At the r2SCAN level, the silver zirconium selenide Ag2ZrSe3 [P1, No. 1] shows an energy above hull of 48 meV/atom, a cohesive energy of 3.98 eV/atom and a density of 6.53 g/cm³.
At the r2SCAN+U level, Zn2MnTeO6 [C2/c] shows an energy above hull of 13 meV/atom, a density of 5.73 g/cm³ and a formation energy with spin-orbit coupling of -1.627 eV/atom.
According to r2SCAN, the calcium zinc oxide Ca2ZnO3 [Cmc21, No. 36] has an energy above hull of 100 meV/atom, a cohesive energy of 4.95 eV/atom and a density of 3.65 g/cm³.
At the r2SCAN level, Cu2LaO2PuTe2 [P4mm, No. 99] shows an energy above hull of 32 meV/atom, a cohesive energy of 5.08 eV/atom, a density of 8.27 g/cm³ and a formation energy with spin-orbit coupling of -1.935 eV/atom.
According to r2SCAN, K2H2Se [C2/c] has an energy above hull of 0.0 meV/atom, a cohesive energy of 2.56 eV/atom and a density of 2.32 g/cm³.
According to r2SCAN+rVV10, the barium manganese bismuth fluoride BaMnBiF [P4/nmm, No. 129] has an energy above hull of 0.0 meV/atom, a cohesive energy of 4.26 eV/atom, a density of 6.96 g/cm³ and a formation energy with spin-orbit coupling of -1.959 eV/atom.
According to r2SCAN+rVV10, the lead chromium oxide Pb3CrO6 [Cmc21, No. 36] has an energy above hull of 23 meV/atom, a cohesive energy of 4.61 eV/atom, a density of 7.57 g/cm³ and a formation energy with spin-orbit coupling of -1.506 eV/atom.
At the r2SCAN+U level, the magnesium titanium vanadium oxide MgTi2VO6 [R3, No. 146] shows an energy above hull of 21 meV/atom and a density of 4.30 g/cm³.
At the r2SCAN level, the lithium magnesium iridium hydride LiMgIrH6 [P-43m, No. 215] shows an energy above hull of 0.0 meV/atom, a cohesive energy of 3.20 eV/atom, a density of 5.20 g/cm³ and a formation energy with spin-orbit coupling of -0.480 eV/atom.
At the r2SCAN level, the potassium lead titanium oxide K2Pb2Ti2O7 [P-3, No. 147] shows an energy above hull of 0.0 meV/atom, a cohesive energy of 5.22 eV/atom, a density of 4.75 g/cm³ and a formation energy with spin-orbit coupling of -2.370 eV/atom.
According to r2SCAN+U, the iron oxide Fe15O16 [P1, No. 1] has an energy above hull of 59 meV/atom and a density of 5.50 g/cm³.
According to r2SCAN+rVV10, BiSeTeTl [R3m, No. 160] has an energy above hull of 4 meV/atom, a cohesive energy of 2.95 eV/atom, a density of 8.02 g/cm³ and a formation energy with spin-orbit coupling of -0.330 eV/atom.
At the r2SCAN+U level, the calcium tantalum tungsten oxide CaTaWO6 [P42nm, No. 102] shows an energy above hull of 93 meV/atom and a density of 7.40 g/cm³.
At the r2SCAN+rVV10 level, BrCeO [P4/nmm, No. 129] shows an energy above hull of 0.0 meV/atom, a cohesive energy of 6.12 eV/atom and a density of 6.32 g/cm³.
According to r2SCAN+rVV10, GaHTe [Cm, No. 8] has an energy above hull of 20 meV/atom, a cohesive energy of 2.88 eV/atom, a density of 4.29 g/cm³ and a formation energy with spin-orbit coupling of -0.254 eV/atom.
According to r2SCAN, Li4ZnSe3 [Cc] has an energy above hull of 56 meV/atom, a cohesive energy of 3.15 eV/atom and a density of 3.45 g/cm³.
At the r2SCAN+rVV10 level, the cesium technetium iodide Cs2TcI6 [Fm-3m, No. 225] shows an energy above hull of 0.0 meV/atom, a cohesive energy of 2.88 eV/atom, a density of 5.06 g/cm³ and a formation energy with spin-orbit coupling of -0.989 eV/atom.
At the r2SCAN+rVV10 level, C11H15CuN3O5 [P-1, No. 2] shows an energy above hull of 148 meV/atom, a cohesive energy of 4.76 eV/atom and a density of 1.78 g/cm³.
According to r2SCAN+rVV10, CrSCl (chromium thiochloride) [Pmmn, No. 59] has an energy above hull of 0.0 meV/atom, a cohesive energy of 4.01 eV/atom and a density of 3.32 g/cm³.
At the r2SCAN+rVV10 level, C18H34Ge4S2 [P-1, No. 2] shows an energy above hull of 136 meV/atom, a cohesive energy of 4.22 eV/atom and a density of 1.61 g/cm³.
At the r2SCAN+rVV10 level, the potassium lanthanum silver sulfide KLa2AgS4 [Cmcm, No. 63] shows an energy above hull of 19 meV/atom, a cohesive energy of 5.02 eV/atom and a density of 4.32 g/cm³.
According to r2SCAN+U, the strontium lutetium iron oxide Sr2LuFeO6 [Fm-3m, No. 225] has an energy above hull of 33 meV/atom and a density of 6.60 g/cm³.
According to r2SCAN+rVV10, MnSeS [R3m] has an energy above hull of 8 meV/atom, a cohesive energy of 3.81 eV/atom and a density of 4.61 g/cm³.
According to r2SCAN, the silver platinum rhodium oxide AgPtRhO4 [Imma, No. 74] has an energy above hull of 41 meV/atom, a cohesive energy of 4.27 eV/atom, a density of 8.89 g/cm³ and a formation energy with spin-orbit coupling of -0.658 eV/atom.
According to r2SCAN, CsNa2Cl3·2H2O [C2/c] has an energy above hull of 0.0 meV/atom, a cohesive energy of 3.41 eV/atom and a density of 2.55 g/cm³.
At the r2SCAN level, NaTlTiF6 [P312] shows an energy above hull of 22 meV/atom, a cohesive energy of 4.67 eV/atom, a density of 4.09 g/cm³ and a formation energy with spin-orbit coupling of -3.188 eV/atom.
According to r2SCAN+U, AgCuO2 [P63/mmc] has an energy above hull of 25 meV/atom and a density of 7.21 g/cm³.
According to r2SCAN, AlVO4 (aluminium orthovanadate) [I-4, No. 82] has an energy above hull of 40 meV/atom, a cohesive energy of 6.09 eV/atom and a density of 1.93 g/cm³.
According to r2SCAN, the barium gadolinium copper sulfide Ba2GdCu5S6 [C2/m, No. 12] has an energy above hull of 3 meV/atom, a cohesive energy of 4.53 eV/atom and a density of 5.51 g/cm³.
At the r2SCAN level, the lithium neptunium plutonium nitride Li2NpPuN4 [I-4m2, No. 119] shows an energy above hull of 0.0 meV/atom, a cohesive energy of 4.98 eV/atom, a density of 8.80 g/cm³ and a formation energy with spin-orbit coupling of -1.299 eV/atom.
According to r2SCAN+rVV10, C13H16N2O4 [P-1, No. 2] has an energy above hull of 156 meV/atom, a cohesive energy of 4.85 eV/atom and a density of 1.44 g/cm³.
At the r2SCAN level, Cu2Ge3O8 [C2/m] shows an energy above hull of 81 meV/atom, a cohesive energy of 4.66 eV/atom and a density of 5.87 g/cm³.